DFT results

We ran r²SCAN on Co3Fe [No. 74] and found that its bulk modulus is 203 GPa.

When Na4SiSe4 [Pnma] is calculated with r2SCAN+rVV10, the bulk modulus is 22 GPa.

We ran PBEsol on Bi2GaS6Sc [No. 6] and found that its bulk modulus is 37 GPa.

We ran r²SCAN on FK3O4Se [No. 140] and found that its bulk modulus is 32 GPa.

We ran r²SCAN on Mn3P6Pd20 [No. 225] and found that its bulk modulus is 169 GPa.

We ran r²SCAN on ThAl3 [P63/mmc] and found that its bulk modulus is 89 GPa.

We ran r²SCAN on AgBaGaZn2 [No. 44] and found that its bulk modulus is 52 GPa.

We ran HSE06 on TaNbV [Imma] and found that its bulk modulus is 207 GPa.

When Fe3SiTi2 [No. 164] is calculated with LDA, the bulk modulus is 254 GPa.

We ran r²SCAN on C2PTa4Zn [No. 187] and found that its bulk modulus is 207 GPa.

We ran r2SCAN+U on CsF7W [No. 205] and found that its bulk modulus is 16 GPa.

When AgAl(SO4)2 [C2/m] is calculated with r²SCAN, the bulk modulus is 55 GPa.

We ran r²SCAN on LuBiS3 [R3c] and found that its bulk modulus is 62 GPa.

We ran PET-OMAD-S (machine-learned potential) on HfZrZn2Cu2Al2 [P-4m2] and found that its bulk modulus is 117 GPa.

When L10 NiCu [P4/mmm] is calculated with r²SCAN, the bulk modulus is 193 GPa.

When Ga2GePd2 [No. 164] is calculated with MACE-MPA-0 (machine-learned potential), the bulk modulus is 95 GPa.

When Al3Se [No. 166] is calculated with r2SCAN+rVV10, the bulk modulus is 67 GPa.

When Nb4TaZn [No. 123] is calculated with r²SCAN, the bulk modulus is 172 GPa.

When BeTe4Zn3 [No. 215] is calculated with r²SCAN, the bulk modulus is 52 GPa.

We ran PBEsol on AuGaTiZn [No. 2] and found that its bulk modulus is 135 GPa.

When NbAgGa2 [P4/mmm] is calculated with r²SCAN, the bulk modulus is 139 GPa.

We ran r²SCAN on CoFe3Nb2 [No. 194] and found that its bulk modulus is 159 GPa.

As measured, Sn (I41/amd) has a bulk modulus of 53 GPa. When Sn [Fm-3m] is calculated with MACE-MPA-0 (machine-learned potential), the bulk modulus is 51 GPa.

We ran r²SCAN on AsCa2O7P [No. 8] and found that its bulk modulus is 85 GPa.

We ran SevenNet-0 (machine-learned potential) on Hf4PdPt3 [No. 6] and found that its bulk modulus is 158 GPa.

We ran PBEsol on HfNb3S6 [No. 148] and found that its bulk modulus is 67 GPa.

When Cs3Ta(O2)4 [I-42m] is calculated with r²SCAN, the bulk modulus is 31 GPa.

When AlGa2N3 [No. 164] is calculated with PET-MAD-S 1.6 (machine-learned potential), the bulk modulus is 255 GPa.

When C2MgSiTi4 [No. 187] is calculated with PET-OMAD-S (machine-learned potential), the bulk modulus is 115 GPa.

We ran GFN1-xTB (tight binding) on ordered Ga0.5Al0.5P0.75Sb0.25 [No. 8] and found that its bulk modulus is 69 GPa.

We ran r2SCAN+rVV10 on Ni2PdSe6 [No. 12] and found that its bulk modulus is 62 GPa.

We ran r²SCAN on IrPd2Zn5 [I4/mmm] and found that its bulk modulus is 163 GPa.